With DFT (r2SCAN), we obtain for Heusler TiCo₂Ga a net moment of 0.25 μB per atom. In experiments on it, the saturation moment per atom is 0.188 μB (L2_1).
With DFT-PBEsol, we obtain for Cu6Fe2SnS8 (P-4m2) (+1.5% biaxial strain in the (001) plane) (remark: not the ground state) a net moment of 0.30 μB per atom.
With r2SCAN+U, we obtain for trititanium pentoxide (Ti₃O₅) (#36) a net moment of 0.00 μB per atom.
With DFT (r2SCAN), we obtain for Mo₂Mn₃Si (#166) a net moment of 0.00 μB per atom.
Calculations on TaMoMn₄ (#216) with DFT (r2SCAN) yield a net moment of 0.00 μB per atom.
Calculations on La₂Pd₂O₅ (#84) with DFT (r2SCAN) yield a net moment of 0.00 μB per atom.
With DFT (r2SCAN), we obtain for Rb3TeF8 (I-42m) a net moment of 0.00 μB per atom.
Calculations on La2V2Ge3 (Pm) with DFT (r2SCAN) yield a net moment of 0.00 μB per atom.
With DFT (r2SCAN), we obtain for Sr₅Si₃F (#140) a net moment of 0.11 μB per atom.
With DFT (r2SCAN), we obtain for Mg₅VN₅ (#57) a net moment of 0.00 μB per atom.
With r2SCAN+rVV10, we obtain for silicon disulfide (SiS₂) (#26) a net moment of 0.00 μB per atom.
With DFT (r2SCAN), we obtain for MnNi₃Ga (#15) a net moment of 0.00 μB per atom.
Calculations on HfZrN₂ (#123) with DFT-PBEsol yield a net moment of 0.00 μB per atom.
Calculations on KVMo2Se6 (P-62m) with DFT (r2SCAN) yield a net moment of 0.00 μB per atom.
With r2SCAN+rVV10, we obtain for NpOI (#129) a net moment of 0.00 μB per atom.
With DFT (r2SCAN), we obtain for LiPu₂S₃ (#71) a net moment of 1.83 μB per atom.
With r2SCAN+rVV10, we obtain for Y₄BiMgSe₄ (#87) a net moment of 0.00 μB per atom.
Calculations on NaTl₂U₃Se₈ (#160) with r2SCAN+rVV10 yield a net moment of 0.36 μB per atom.
Calculations on B2 VRu with DFT (r2SCAN) yield a net moment of 0.40 μB per atom.
With DFT (r2SCAN), we obtain for AlMn (#123) (+2.4% (001) biaxial strain) (remark: not the ground state) a net moment of 0.00 μB per atom.
Calculations on KAg₂IrF₈ (#10) with DFT (r2SCAN) yield a net moment of 0.17 μB per atom.
Calculations on VSiC₂ (#31) (in the WSiC₂ lattice) with LAK yield a net moment of 0.25 μB per atom.
With r2SCAN+U+rVV10, we obtain for hexagonal germanium dioxide a net moment of 0.00 μB per atom.
Calculations on a (010) film of Mn₂Ir (around 7 angstroms thick, outermost iridium swapped out for cobalt) with DFT-PBEsol (remark: doubtful: the cells may be in different spin or electronic states, so their differences needn't come from the stated change) yield a net moment of 0.93 μB per atom.